Ti5MoB4C2N2 [R-3m] by r2SCAN -> unit cell volume (hexagonal axes) 389.3 Å³, number of formula units Z 3